First-principles data

According to PBEsol, Zr6TcAs2 (P-62m) has a formation energy per atom of -0.7 eV/atom. According to PBEsol, Cu3Au-type HfRh3 has a formation energy per atom of -0.8 eV/atom. According to PBEsol, Li2Nb3Si4 (Amm2) has a formation energy per atom of -0.4 eV/atom. At the PBE level, WS2 (P63/mmc) shows a formation energy per atom of -0.8 eV/atom. Experimentally, WS2 (C7, P63/mmc) has a formation enthalpy of -259.4 kJ/mol (298.15 K). At the r2SCAN+rVV10 level, BrCuO2Sr2 (R-3m, #166) shows a formation energy per atom of -2.3 eV/atom. According to r2SCAN+D4, LiCuSbO4 (P2/c) has a formation energy per atom of -1.5 eV/atom. At the r2SCAN+rVV10 level, Cs3Te4Cl2 (Cmmm) (no spin) shows a formation energy per atom of -1.2 eV/atom. According to r2SCAN+rVV10, Ag3AuTe2 (P-1, #2) has a formation energy per atom of -0.1 eV/atom.